## Au4Ca2Ba3 (No. 12)
r²SCAN results
reflectance (450 nm): 28 %
reflectance (550 nm): 60 %
reflectance (633 nm): 67 %
reflectance (650 nm): 68 %

## Pt2YCa2 (No. 127)
r²SCAN results
reflectance (450 nm): 45 %
reflectance (550 nm): 47 %
reflectance (633 nm): 53 %
reflectance (650 nm): 53 %

## CuPtPdMg3Y3 (No. 174)
r²SCAN results
reflectance (450 nm): 50 %
reflectance (550 nm): 60 %
reflectance (633 nm): 64 %
reflectance (650 nm): 64 %

## NbTaSn2Te4 (No. 187)
r²SCAN+rVV10 results
reflectance (450 nm): 42 %
reflectance (550 nm): 41 %
reflectance (633 nm): 46 %
reflectance (650 nm): 47 %

## Ni3Te2 (No. 12)
r²SCAN+rVV10 results
reflectance (450 nm): 38 %
reflectance (550 nm): 41 %
reflectance (633 nm): 44 %
reflectance (650 nm): 43 %

## V5Si3B (No. 193)
r²SCAN results
reflectance (450 nm): 45 %
reflectance (550 nm): 51 %
reflectance (633 nm): 53 %
reflectance (650 nm): 54 %

## CuZn5Ga (C2/c)
r²SCAN results
reflectance (450 nm): 78 %
reflectance (550 nm): 75 %
reflectance (633 nm): 74 %
reflectance (650 nm): 73 %

## ScAu3 (I4/mmm)
r²SCAN results
reflectance (450 nm): 41 %
reflectance (550 nm): 41 %
reflectance (633 nm): 51 %
reflectance (650 nm): 53 %

## Au5GeBi (No. 123)
r²SCAN results
reflectance (450 nm): 62 %
reflectance (550 nm): 65 %
reflectance (633 nm): 65 %
reflectance (650 nm): 66 %

## AgPtLa (No. 62)
r²SCAN results
reflectance (450 nm): 42 %
reflectance (550 nm): 40 %
reflectance (633 nm): 47 %
reflectance (650 nm): 49 %

## BiZnMg14 (No. 187)
r²SCAN results
reflectance (450 nm): 87 %
reflectance (550 nm): 86 %
reflectance (633 nm): 86 %
reflectance (650 nm): 85 %

## RuMoCaP2 (No. 119)
r²SCAN results
reflectance (450 nm): 42 %
reflectance (550 nm): 41 %
reflectance (633 nm): 43 %
reflectance (650 nm): 44 %